DFT results

- potassium lead iodide (K2PbI4) in Cmmm: r²SCAN+rVV10 potassium 3p occupation number per atom 6.0, centroid of the occupied K 3p PDOS (E_VBM = 0) -12.60 eV, lead 6s occupation number per atom 2.0, centroid of the occupied Pb 6s PDOS (E_VBM = 0) -6.58 eV, lead 6p occupation number per atom 1.6, iodine 5p occupation number per atom 5.5
- intermetallic La4AgZn in P4/mmm: r2SCAN hyperbolic bandwidth 0.00 eV, interband ε2 averaged over 800–2500 nm 37
- C11H9N3O4 in P21/m: r²SCAN+rVV10 single-crystal elastic constant C11 62.3 GPa, single-crystal elastic constant C12 11.3 GPa, single-crystal elastic constant C13 36.8 GPa, single-crystal elastic constant C22 24.8 GPa, single-crystal elastic constant C23 4.0 GPa, single-crystal elastic constant C33 86.9 GPa
- Ag2AlBS4(110) surface in I-4, S-terminated, with AgAl beneath, from the bulk band edges: HSE06 surface ionization energy 6.51 eV
- La2Gd2Cu2MnO10 in P21/c: r²SCAN+U volume per atom 12.3 Å³/atom
- BaSrMgWO6 in F-43m: HSE06 Heyd–Scuseria–Ernzerhof (HSE06) bulk modulus B 138 GPa, shear modulus (HSE06) 85 GPa, HSE06 Young's modulus 210 GPa
- intermetallic La3ZrZn4 in P4/mmm: r2SCAN ωp 3.28 eV, RMS Fermi velocity 3.28 ×10⁵ m/s, product of resistivity and mean free path 16.9 ×10⁻¹⁶ Ω m², minimum plasma frequency 2.23 eV, maximum Drude plasma frequency 3.69 eV, best-axis ρλ 13.8 ×10⁻¹⁶ Ω m²
- Fm-3m NbN(100) on I-42m Cu2CdSnTe4(001): r²SCAN+rVV10 minimum atom–atom distance between film and substrate 1.97 angstrom, interface dipole Δ -1.26 eV
- intermetallic Sc2FeRuIn2 in Amm2, under uniaxial strain of +3.6% in the [100] direction: PBEsol volume per atom 17.5 Å³/atom
- Cd2Sn2AsBiSb2 in C2, in the unit cell of Zn2Sn2AsBiSb2: optPBE-vdW calculated Eg 0.00 eV
- YRu3Ni2 in P6/mmm: PET-OMat-S (machine-learned potential) incompressibility 184 GPa
- cadmium indium chloride (CdIn2Cl6) in P312: r²SCAN+rVV10 calculated density 3.52 g/cm3, signed distance to the hull of all other phases (positive above) 20 meV per atom, atomisation energy per atom 2.95 eV/atom
- Co2Ni2GeTi in P4mm: PBEsol electronic density of states near the Fermi level (within about 0.2 eV) 1.080 states/eV per atom
- palmierite-type Ba3Nb2O8, In(Nb) center, 1 out of 4: HSE06 calculated width of the largest electronic gap close to EF 3.043 eV, calculated electronic gap between occupied and empty levels 0.690 eV, total spin magnetic moment of the cell 2 μB, maximum spin magnetic moment on a single atom 0.633 μB
- RbGdMgSe3 in Cmcm: r²SCAN+rVV10 rubidium 4p occupation number per atom 6.0, centroid of the occupied Rb 4p PDOS (E_VBM = 0) -10.23 eV, gadolinium 5d occupation number per atom 1.8, gadolinium 4f occupation number per atom 7.1, centroid of the occupied Gd 4f PDOS (E_VBM = 0) -4.27 eV, selenium 4p occupation number per atom 5.0
- intermetallic TbRhSn in P-62m: r2SCAN interband ε2 averaged over 800–2500 nm 19
- hafnium germanide (Hf3Ge) in P42/n: PBEsol enthalpy of formation -0.52 eV/atom
- Pm-3m LuPd(110) on Pnma InSbS3(001): r²SCAN+rVV10 with HSE06 band edges (remark: this method failed a lab check: a barrier's change between two metals on one substrate) electron injection barrier 0.17 eV, hole injection barrier 1.98 eV
- tetragonal Al2S3, Si(Al) center, on the 8c site with fractional coordinates (0, 0, 0): r²SCAN with HSE06 band edges (remark: further charges may be stable) unpaired electron number in the q = +1 state 0.00, unpaired electron number in the q = 0 state 1
- Sc6Si2Te3Se in P-1, V(Te)⁰ center (site 2 of 2), 36-atom supercell, referenced to the pure elements: rev-vdW-DF2 (remark: doubtful: it includes the strain energy of another functional's geometry) formation energy E_f 3.63 eV
- scandium cobalt ruthenium phosphide (ScCo3Ru3P4) in P-6m2: r2SCAN density of states at the Fermi level 0.47 per eV per atom
- intermetallic CaNi2Ga in P63/mmc: r2SCAN nearest-neighbour bond length d(Ni–Ga) 2.39 angstrom, nearest-neighbour bond length d(Ca–Ni) 2.77 angstrom
- cesium potassium bismuth bromide (Cs2KBi2Br9) in P-3m1: r²SCAN+rVV10 volume per atom 37.4 Å³/atom
- cubic Mn3B7O13I boracite: HSE06 calculated minimum direct band gap 5.52 eV, calculated Eg (with SOC) 5.43 eV